Within r²SCAN+rVV10, SrCaAgTe3 (space group Cmcm, #63) is found to have a reflectance (450 nm) of 21 %, a reflectance (550 nm) of 13 %, a reflectance (633 nm) of 9 % and a reflectance (650 nm) of 8 %.